Calculated properties

Q: What does r²SCAN give for Lu5ScSe4S4 [P1]?
A: The unit cell volume is 326.3 Å³ and the number of atoms in the cell is 14.

Q: What does GGA-PBEsol give for GaAlN2 [R3m]?
A: The unit cell volume (hexagonal axes) is 262.3 Å³ and the number of formula units Z is 6.

Task: estimate the PET-OMAD-S (machine-learned potential) result for wurtzite AlAs [P63mc].
Answer: unit cell volume (4 atoms) 91.57 Å³

Task: estimate the GGA-PBEsol result for Rb4KI5 [Immm].
Answer: unit cell volume 950.8 Å³ and number of atoms in the cell 20

Q: What does GGA-PBE give for tetragonal B2 Mn1 Mo2 [P4/mbm]?
A: The unit cell volume is 106.2 Å³ and the number of atoms in the cell is 10.

Q: What does GGA-PBE give for tetragonal Bi1 In1 N2 [P4/mmm]?
A: The unit cell volume (Z = 1) is 61.22 Å³ and the volume per atom is 15.30 Å³.

Q: What does PET-OMat-S (machine-learned potential) give for HfTi3Mo2Ge4 [Amm2]?
A: The unit cell volume (20 atoms) is 325.3 Å³.

Task: estimate the HSE12s result for WCo3Al2 [P4/mmm].
Answer: unit cell volume 68.55 Å³ and number of formula units Z 1